1. ZrNi4Sb in F-43m, +2.4% biaxial strain in the (001) plane: GGA-PBEsol mass per unit volume 9.099 g/cc, average nearest-neighbor distance 2.533 Å, minimum first-shell distance around Sb 2.772 Å, largest Sb–ligand distance in the first coordination shell 2.985 Å, relative change in the (001) interplanar spacing -2.982 %
2. MgHfSe2 in P63/mmc: r²SCAN+rVV10 mass per unit volume 7.64 g/cc, energy above the lowest-energy combination of other phases 116 meV atom⁻¹, crystal binding energy relative to isolated atoms 4.78 eV atom⁻¹
3. non-crystalline 71.1HfO2-20.5Al2O3-8.4TiO2 (mol%): r²SCAN+rVV10 (remark: a learned potential made the glass) mass density ρ_m 7.350 g/cc, elastic modulus 146.839 GPa, average cation coordination number 5.759, mean bond length 2.018 Å, energy of formation from the elements -3.534 eV atom⁻¹
4. NbTiLiO5 in Cmc21: r2SCAN meta-GGA mass per unit volume 4.03 g/cc, energy above the lowest-energy combination of other phases 17 meV atom⁻¹, crystal binding energy relative to isolated atoms 6.34 eV atom⁻¹